Crystal  Space group  System  Functional  Remark  Result
Zr5Ti7O24  Pc  F_i center  r2SCAN, against HSE06's band edges  -  defect's donor level, below the conduction-band bottom 2.85 eV; defect's acceptor level, above the valence-band top 1.99 eV; defect's deepest level, from the nearer band edge 1.99 eV
Fe3(BO3)F3  P6_3/m  temperature: 600 K  r2SCAN+U  -  frequency below which heat is carried (50%) 65 cm-1; frequency below which heat is carried (90%) 216 cm-1
Ca2Pb  Pnma  -  DFT (r2SCAN)  -  mean Bader basin volume (Ca) 17.4 Å³; mean Bader basin volume (Pb) 63.1 Å³
barium lutetium tantalate  Fm-3m  -  DFT (r2SCAN)  has imaginary modes; without LO-TO splitting  highest zone-center phonon 825 cm⁻¹
CrTiSe4  P2/m  -  r2SCAN+rVV10  -  log moment slope with log volume 0.33; hydrostatic bulk modulus 37.4 GPa
Zr5TaRh6  C2/m  -  DFT (r2SCAN)  -  states at the Fermi level per eV per atom of its element (Zr 4d) 0.42; states at the Fermi level per eV per atom of its element (Ta 5d) 0.37; states at the Fermi level per eV per atom of its element (Rh 4d) 0.25
La4Sb3As  Cmmm  -  r2SCAN+rVV10  metallic, and in good metals electrons carry most of the heat  bulk over shear modulus 1.69; longitudinal sound speed 4.18 km/s; transverse sound speed 2.40 km/s; mean sound speed 2.67 km/s; Debye temperature 247 K; minimum lattice thermal conductivity 0.48 W/(m K)
RuZn4  I4/m  -  DFT (r2SCAN)  -  quadrupole coupling size (Zn) 15.8 MHz; highest NQR line (Zn) 4.20 MHz
tetragonal silicon disulfide  -  Cl_S center  r2SCAN with HSE06 band edges  -  emission width at 300 K (hole capture at charge 0) 0.59 eV
Sn2GeF8  C2/m  holes  HSE06+SOC  -  Seebeck coefficient at 900 K (doping 1e+18 per cm³) 805 μV/K; Seebeck coefficient at 900 K (doping 1e+19 per cm³) 606 μV/K; Seebeck coefficient at 900 K (doping 1e+20 per cm³) 408 μV/K; Seebeck coefficient at 900 K (doping 1e+21 per cm³) 206 μV/K
CaAuZnGa2  Imm2  -  DFT (r2SCAN)  -  mean Bader basin volume (Ca) 14.3 Å³; mean Bader basin volume (Au) 28.0 Å³; mean Bader basin volume (Zn) 16.5 Å³; mean Bader basin volume (Ga) 19.5 Å³
ordered MgGa0.5Al4.5  P4/mmm  -  DFT (r2SCAN)  -  volume 16.9 Å³ per atom